Calculated properties

* spinel sodium tungstate: r2SCANh cell volume 747.0 Å³, number of formula units Z 8
* lanthanum palladium silicide LaPd₃Si₂ [C2/m, #12]: DFT-r2SCAN volume of the conventional unit cell (Z = 6) 636.5 Å³